Simulation summary

* TiAgGa2 (P4/mmm): PBEsol+DMFT electronic heat capacity coefficient γ 4.852 mJ/(mol K²)